Simulation summary

Compound, Space group, Case, Method, Result
antifluorite Na2S, Fm-3m, +1% (001) biaxial strain, vdW-DF, elastic strain energy 0.886 meV per atom; average in-plane stress (tensile positive) 0.565 GPa
PbFeSbBr7, P-1, -, r2SCAN+rVV10, volumetric mass density 4.97 g cm⁻³; decomposition energy (negative if stable) 49 meV per atom; energy of cohesion 2.86 eV/atom